Computed values

| Crystal | Symmetry | Theory | Result |
|---|---|---|---|
| Na13Pb2 | P-1 | r2SCAN | unit-cell volume 490.5 Å³; number of atoms in the cell 15 |
| AgBiP2Se6 | R-3 | HSEsol | unit-cell volume (hexagonal axes) 1545 Å³; number of atoms in the cell 60 |
| B4 Ca1 Mo1 | P6/mmm, #191 | SevenNet-0 (machine-learned potential) | unit-cell volume (6 atoms) 60.94 Å³ |
| Pt2Al3Si | P4/nmm | r2SCAN | unit-cell volume 201.1 Å³; number of atoms in the cell 12 |
| Cu2 Li2 Lu2 P3 | P-3m1, #164 | r2SCAN | unit-cell volume (9 atoms) 142.4 Å³ |
| Al1 Ta1 Ti2 | P4/mmm, #123 | r2SCAN | unit-cell volume (Z = 1) 67.67 Å³; volume per atom 16.92 Å³ |
| Bi1 Pb3 Ru2 | C2/m, #12 | r2SCAN | unit-cell volume (Z = 4) 612.9 Å³ |
| CsAgTe | P-6m2 | rSCAN | unit-cell volume 113.5 Å³; number of formula units Z 1 |
| Au3 Rb1 Si1 | R3m, #160 | LDA | unit-cell volume (hexagonal axes) 331.9 Å³; number of atoms in the cell 15 |
| KB5O7(OH)2 | P21/c | r2SCAN | unit-cell volume (Z = 4) 744.6 Å³ |
| Au2 Ba2 O8 Sr3 | Fmm2, #42 | PBEsol | unit-cell volume 948.3 Å³; number of atoms in the cell 60 |
| SrAg2PbS4 | I-42m | WC | unit-cell volume (16 atoms) 370.3 Å³; volume per atom 23.15 Å³ |
| Au7 Nb1 Pd1 | Imm2, #44 | PET-OMAD-S (machine-learned potential) | unit-cell volume 300.4 Å³; number of formula units Z 2; volume per atom 16.69 Å³ |
| C25H32F6NO2PRu | P1 | r2SCAN+rVV10 | unit-cell volume (68 atoms) 596.4 Å³; volume per atom 8.770 Å³ |
| Cd3 Hg1 S2 Te2 | P3m1, #156 | Stillinger-Weber (force field) | unit-cell volume 232.5 Å³; number of formula units Z 1 |
| Hf2 In1 N1 | P63/mmc, #194 | AM05 | unit-cell volume (8 atoms) 130.5 Å³; volume per atom 16.31 Å³ |
| BiCuO2 | P21/m | r2SCAN | unit-cell volume (Z = 2) 129.1 Å³ |
| Cl1 F4 N1 Re1 | P-1, #2 | r2SCAN+rVV10 | unit-cell volume 218.5 Å³; number of formula units Z 2; volume per atom 15.61 Å³ |
| Ba1 Ca1 O2 | R-3m, #166 | r2SCAN | unit-cell volume (hexagonal axes) 207.6 Å³; number of formula units Z 3 |
| B1 Na1 O8 Si3 | P-1, #2 | PBE+D3 | unit-cell volume (Z = 2) 297.2 Å³ |
| Ba5 O1 S1 Sb2 | P4/mmm, #123 | PBEsol | unit-cell volume 316.6 Å³; number of formula units Z 1 |
| La2O2Se (lanthanum oxyselenide) | P-3m1, #164 | r2SCAN+rVV10 | unit-cell volume (5 atoms) 103.0 Å³ |
| Pr3Cu4Si4 | Immm | r2SCAN | unit-cell volume 413.2 Å³; number of atoms in the cell 22 |
| K2 Pb7 | P-3m1, #164 | PBE | unit-cell volume (9 atoms) 328.3 Å³; volume per atom 36.48 Å³ |
| SrCuMg30O32 | P4/mmm | r2SCAN | unit-cell volume 613.1 Å³; number of formula units Z 1 |
| LaAlS3 | R-3c | r2SCAN | unit-cell volume (hexagonal axes, 30 atoms) 613.8 Å³; volume per atom 20.46 Å³ |
| In1 Zn3 | Pm-3m, #221 | PBEsol | unit-cell volume 67.59 Å³; number of formula units Z 1 |
| N1 P1 Ti2 | R-3m, #166 | rev-vdW-DF2 | unit-cell volume (hexagonal axes) 147.5 Å³; number of formula units Z 3 |
| Al2 B3 P4 Sb1 | R3m, #160 | LDA | unit-cell volume (hexagonal axes) 477.0 Å³; number of formula units Z 3 |
| Ba1 O6 Pb1 Ti2 | I4mm, #107 | PBEsol | unit-cell volume 252.1 Å³; number of formula units Z 2 |
| Al1 Au1 S2 | P2/c, #13 | N12 | unit-cell volume (8 atoms) 145.0 Å³ |
| Cd1 Co1 Li2 N2 | Cm, #8 | SevenNet-l3i5 (machine-learned potential) | unit-cell volume 139.6 Å³; number of formula units Z 2; volume per atom 11.64 Å³ |